[r2SCAN+rVV10] Mn3TlS6 (space group P-3m1): Tl 6s orbital occupancy per atom = 1.7, Tl 6s-band center vs. EF (occupied states) = -5.64 eV, Tl 6p orbital occupancy per atom = 1.2, Mn 3d orbital occupancy per atom = 5.2, Mn 3d-band center vs. EF (occupied states) = -3.94 eV, S 3p orbital occupancy per atom = 4.6